First-principles data

CrAgCs<sub>2</sub>S<sub>4</sub> (Fddd, orthorhombic)
functional: r2SCAN+rVV10
mean atomic volume: 29.4 Å3/atom

CuPtK<sub>5</sub>O<sub>2</sub> (P4/mmm, tetragonal), on the lattice of K5PtAuO2
functional: DFT-HSE06
calculated smallest valence-to-conduction band gap at the same k-point: 0.868 eV

Zr5Ga2C3 (R-3m), (01-12) surface
functional: r2SCAN+rVV10
work function Φ: 3.42 eV

ScZrAg4 (P4/mmm)
functional: DFT-r2SCAN
logarithmic derivative of the magnetic moment with respect to volume: 0.68
incompressibility K: 109 GPa

GaIrNiTi (F-43m, cubic)
functional: DFT-r2SCAN
energy above hull (E<sub>hull</sub>): 15 meV per atom
cohesive energy: 5.52 eV per atom
crystallographic density D<sub>x</sub>: 11.28 g/cm³
formation energy with SOC: -0.691 eV per atom

La6Gd2O11 (P63mc)
functional: DFT-r2SCAN
E<sub>hull</sub> (compound itself excluded from the hull): 30 meV per atom

W<sub>2</sub>U<sub>2</sub>Cs<sub>2</sub>O<sub>13</sub> (P-1, triclinic)
functional: DFT-r2SCAN
elastic constant C<sub>45</sub>: -10.0 GPa
elastic constant C<sub>46</sub>: -1.8 GPa
elastic constant C<sub>56</sub>: 0.4 GPa

AlMg<sub>3</sub>Ca<sub>2</sub> (R-3m, rhombohedral)
functional: DFT-r2SCAN
volume-specific absorption cross-section σ<sub>abs</sub>/V of a small sphere in H₂O (400–700 nm): 27 μm²/μm³
volume-specific absorption cross-section σ<sub>abs</sub>/V of a small sphere in H₂O (700–1350 nm): 3.5 μm²/μm³

Sc2ZrSi2 (P4/mbm)
functional: DFT-r2SCAN
E<sub>form</sub>: -0.75 eV per atom

KNa2CuBr4 (Cmcm)
functional: r2SCAN+rVV10 shifted to the HSE06 gap
long-wavelength refractive index: 1.73
ion-clamped dielectric constant: 3.01
refractive index at 589 nm: 1.76
long-wavelength birefringence: 0.021
birefringence Δn at 589 nm: 0.027
Abbe number (ν<sub>d</sub>): 33

InTcFe<sub>2</sub> (P4/nmm, tetragonal)
functional: DFT-r2SCAN
E<sub>form</sub>: 0.10 eV per atom

In4NAs2Bi (R3m), on the lattice of In4NAs2Sb
functional: PET-OMAD-S (machine-learned potential)
lowest zone-center optical phonon frequency (negative if imaginary): 15.84 cm⁻¹